| Crystal | Space group | Functional | Unit cell volume [Å³] | Number of formula units Z |
|---|---|---|---|---|
| LiSnSe2 | I41/amd | r2SCAN+rVV10 | 351.2 | 4 |